{"formula": "ordered Ba0.5Sr0.5BF5", "sg": "Imm2", "xc": "G0W0+BSE", "electron–hole binding energy of the lowest direct excitonic state [eV]": 1.707, "first bright exciton energy EX [eV]": 9.621, "BSE refractive index at 589 nm": 1.431}
{"formula": "SiO2(001) (I-42d)/CdZnTe2(100) (P-4m2) [zincblende (110)] interface", "xc": "r2SCAN+rVV10", "smallest cross-interface atomic separation [Å]": 1.80}
{"formula": "C12H10Li2O6", "sg": "C2/c", "xc": "r2SCAN+rVV10", "elastic constant C44 [GPa]": 5.4, "elastic constant C55 [GPa]": 6.5, "elastic constant C66 [GPa]": 0.3, "elastic constant C15 [GPa]": -21.7, "elastic constant C25 [GPa]": 1.8, "elastic constant C35 [GPa]": -0.4}
{"formula": "Rb3KMg2H8", "sg": "P-3m1", "xc": "r²SCAN", "effective mass of electrons [m_e]": 0.65}
{"formula": "MgSiAsP", "sg": "I212121", "case": "P_{As}, in the growth regime where the defect forms most readily", "xc": "r2SCAN with HSE06 band edges", "formation energy in the +2 charge state with the Fermi level at the valence band maximum [eV]": 0.68, "formation energy in the 0 charge state with the Fermi level at the valence band maximum [eV]": -0.01}
{"formula": "strontium molybdate", "sg": "Cmcm", "case": "free carriers (electrons)", "xc": "r2SCAN + spin-orbit coupling", "thermopower S with 1e+18 carriers/cm³ at 600 K [μV K⁻¹]": -647, "thermopower S with 1e+19 carriers/cm³ at 600 K [μV K⁻¹]": -449, "thermopower S with 1e+20 carriers/cm³ at 600 K [μV K⁻¹]": -255, "thermopower S with 1e+21 carriers/cm³ at 600 K [μV K⁻¹]": -93}
{"formula": "Sn2IrNiSr", "sg": "P4/nmm", "xc": "r²SCAN", "atomic volume [Å³ per atom]": 21.8}
{"formula": "Al4Ga2As3Sb3", "sg": "P3m1", "xc": "r²SCAN", "ΔEf [eV atom⁻¹]": -0.35}